{"formula": "K2Al2Po3Te", "sg": "Fmm2, no. 42", "xc": "MS1", "cell volume V (32 atoms) [Å³]": 1130}
{"formula": "Mn2SbN3", "sg": "Cmc21, no. 36", "xc": "r2SCAN", "conventional cell volume (Z = 4) [Å³]": 326.2}
{"formula": "BeSi2As2", "sg": "I-4m2, no. 119", "xc": "r2SCAN", "volume of the conventional unit cell (Z = 4) [Å³]": 384.0}
{"formula": "Nb3TcSi8", "sg": "C222, no. 21", "xc": "r2SCAN", "volume of the conventional unit cell [Å³]": 340.8, "number of atoms in the cell": 24}
{"formula": "Y6Sn5", "sg": "Ibam, no. 72", "xc": "r2SCAN", "cell volume (44 atoms) [Å³]": 1238}
{"formula": "Mg3SeS2", "sg": "Cc", "xc": "r2SCAN", "volume of the unit cell (24 atoms) [Å³]": 571.9}
{"formula": "Ca4As2ClI", "sg": "R-3m, no. 166", "xc": "HSE06", "conventional cell volume (hexagonal axes) [Å³]": 699.7, "number of formula units Z": 3}
{"formula": "PtAlCrSe4", "sg": "Imma, no. 74", "xc": "r2SCAN+rVV10", "cell volume (Z = 4) [Å³]": 602.8}
{"formula": "Cr3CN2", "sg": "Immm, no. 71", "xc": "PBEsol", "unit-cell volume (Z = 2) [Å³]": 99.48}
{"formula": "Al3PAs2", "sg": "Imm2", "xc": "PBEsol", "volume of the unit cell [Å³]": 264.4, "number of formula units Z": 2, "volume per atom [Å³]": 22.03}
{"formula": "Zr2V2B3", "sg": "C2/m, no. 12", "xc": "PET-OMAD-S (machine-learned potential)", "conventional cell volume [Å³]": 187.7, "number of formula units Z": 2}
{"formula": "ordered ScSi1.5Ge1.5", "sg": "C2/m, no. 12", "xc": "PET-OMat-S (machine-learned potential)", "cell volume (32 atoms) [Å³]": 569.6}